DFT results

BaNiSe₂ in R-3m, No. 166; optB88-vdW; magnetic moment 0.00 μB/formula unit
GaVO₃ in R-3, No. 148; r²SCAN; total spin moment 2.0 μB/formula unit
Bi₅Al₂O₁₂ in C2/m, No. 12; r²SCAN; magnetic moment 0.99 μB per formula unit
GeMoO₂ in P-1, No. 2; r²SCAN; total magnetic moment 0.00 μB/formula unit
KEuO2 in R-3m; HSE06; net moment 6.0 μB/formula unit
4H-SnS₂; HSE06+D3; magnetic moment per formula unit 0.00 μB
MgIn₂O₄ in P4₁22, No. 91; HSEsol; total magnetic moment 0.00 μB per formula unit
CaMgSn in Pnma; r2SCAN+rVV10; net moment per formula unit 0.00 μB
WMoCo₆ in P-6m2, No. 187; r²SCAN (remark: other calculations of this phase find no net moment); magnetic moment 3.85 μB per formula unit
NbIrCoAl in P42/mmc; r²SCAN (remark: another spin order may be lower); net magnetic moment per formula unit 1.96 μB
K₂CuAuCl₆ in P-1, No. 2; HSEsol; magnetic moment 0.00 μB per formula unit
SrNi₆P₂ in Cmmm, No. 65; r²SCAN; total magnetic moment per formula unit 1.8 μB
Li₄PdH₄ in Cmcm, No. 63; r²SCAN; magnetic moment 0.00 μB per formula unit
Y₅Rh₉Al₂B₂ in R-3m, No. 166; r²SCAN; net magnetic moment 0.00 μB/formula unit
filled beta-cristobalite-type CsTaN₂; HSE06; net magnetic moment per formula unit 0.00 μB
HfTa₃Ge₂ in P4mm, No. 99; PBE; net magnetic moment 0.00 μB/formula unit
ScTiOsAu in P4/nmm, No. 129; PBEsol; total magnetic moment 0.00 μB/formula unit
Sr₂FeTaO₆ in Fm-3m, No. 225; r²SCAN (remark: not the ground state); net moment 5.0 μB/formula unit
La2GaAlO6 in C2/m; r²SCAN; total spin moment 0.00 μB/formula unit
Cs2RbAlF6 in Fm-3m; r²SCAN; total magnetic moment per formula unit 0.00 μB
tetragonal Heusler Rh₂FeSn; PBEsol; magnetic moment 3.81 μB per formula unit
Ti₄Ni₁₅Si in P4/m, No. 83; r²SCAN; net magnetic moment per formula unit 0.00 μB
Co₂PtNi₃ in P3m1, No. 156; WC (remark: another spin order may be lower); net moment per formula unit 5.71 μB
La2Co15Br2 in P-3; r²SCAN (remark: the magnetic order is undecided); net magnetic moment 26.02 μB per formula unit
LuPd₃ in Pm-3m, No. 221; r²SCAN; total magnetic moment 0.00 μB/formula unit
CaZrB₄ in P6/mmm, No. 191; PBEsol; magnetic moment 0.00 μB per formula unit
AgNiF₄ in Cmmm, No. 65; r²SCAN; total magnetic moment 1.00 μB/formula unit
MgV₂O₆ in C2/m, No. 12; PBE0; net moment 0.00 μB/formula unit
BiCdSe2Br in Pnma; r2SCAN+rVV10; net moment 0.00 μB per formula unit
KBiRe₂O₆ in Pmn2₁, No. 31; r2SCAN+rVV10; total spin moment 0.00 μB/formula unit
La₄NiRu₂Si in Pm, No. 6; r2SCAN+rVV10; total spin moment per formula unit 0.00 μB
Li2SO4·H2O in P21; r²SCAN; total spin moment 0.00 μB per formula unit